Computed values

Li$_{5}$Sc$_{2}$TaSb$_{16}$O$_{32}$ [C222, orthorhombic] by r2SCAN+rVV10 => conventional cell volume 1687 Å³, number of atoms in the cell 112
CePtSi [P6$_{3}$/mmc, hexagonal] by SCAN0 => conventional cell volume (Z = 2) 117.4 Å³